crystal, symmetry, method, lightness (L*), CIE a*, "CIELAB b* (+ yellow, − blue)", C*
ScMgCu4Al2, P4/mmm, r2SCAN, 84, -2, 9, 9
Al2NiSi2, "Immm, No. 71", r2SCAN, 78, 0.00, -2, 2
Au3Hf2, "I4/mmm, No. 139", r2SCAN, 74, 3, 5, 6
AlRuW, "Cmcm, No. 63", r2SCAN, 77, -4, -2, 4
Bi2Hf3Te2, "C2/m, No. 12", r2SCAN+rVV10, 70, -1, -2, 2
PdSrSb, "I41md, No. 109", r2SCAN+rVV10, 71, 5, 2, 5
GaNi12As3, "P4/mmm, No. 123", r2SCAN, 85, -1, 10, 10
Ga2ZnY5, "I4/mcm, No. 140", r2SCAN, 77, 5, 21, 21
ZnPd4Y2Si3, "P-4m2, No. 115", r2SCAN, 76, -1, 10, 10
Nb5Pt4Au, P4/mmm, r2SCAN, 83, 0.00, 6, 6
InAuY2, "P4/mmm, No. 123", r2SCAN, 77, 0.00, 2, 2
In6Ni, "P4/mmm, No. 123", r2SCAN, 91, 0.00, -1, 1
Pd2TaTe3, "P21/m, No. 11", r2SCAN+rVV10, 71, -2, -1, 2
Al4Ni2YCa, "Amm2, No. 38", r2SCAN, 76, 0.00, -2, 2
InCu10La, "Pmmm, No. 47", r2SCAN, 83, 4, 5, 6
Rh2NaO4, "Pnma, No. 62", r2SCAN, 58, -4, -6, 7
Pt2Rh2Y5, "Cmce, No. 64", r2SCAN, 76, 4, -1, 4
InBa2Sb2, "Cmc21, No. 36", r2SCAN+rVV10, 67, -2, -5, 5
Sn3Zn6Sr2, "P-62m, No. 189", r2SCAN, 80, -4, -5, 6
Al4La, "Imma, No. 74", r2SCAN, 86, -1, -1, 1
Sn2NiZr6H10, "P-62c, No. 190", r2SCAN, 76, 1, 1, 1
AlY4Se3, "Pm-3m, No. 221", r2SCAN, 65, 3, -1, 3
InAu2Sb, "Pm, No. 6", r2SCAN, 90, 1, 0.00, 2
GaCa2SrO, "P4/mmm, No. 123", r2SCAN, 65, -4, -4, 5